DFT-r2SCAN run on Cs₄NaHg₃F₁₂ (Im-3m, no. 229) finished: NN Hg–F separation = 2.19 Å, NN Na–F separation = 2.36 Å, NN Cs–F separation = 3.21 Å
DFT-r2SCAN run on UFe₂Si₂ (I4/mmm, no. 139) finished: magnetic moment = 0.43 Bohr magnetons per atom